Calculated properties

DFT (r2SCAN) run on WCoRu2 in P4/mmm finished: magnetic moment = 0.00 μB/atom
LAK run on MnInAsSe in R3m (remark: not the ground state) finished: magnetic moment = 1.25 μB/atom
rMS-RPBEl run on FeH4Na2 in #139 (remark: doubtful: the cell isn't fully relaxed) finished: magnetic moment = 0.00 μB/atom
AM05 run on Co2O in #58 finished: magnetic moment = 1.34 μB/atom
r2SCAN+U run on CrO9Sn2Sr3 in #12 finished: magnetic moment = 0.00 μB/atom
DFT (r2SCAN) run on Co4NiPt in #156 finished: magnetic moment = 1.40 μB/atom
DFT (r2SCAN) run on In2La2Sr in #127 finished: magnetic moment = 0.21 μB/atom
r2SCAN+U run on CoHNaO7P2 in #1 finished: magnetic moment = 0.00 μB/atom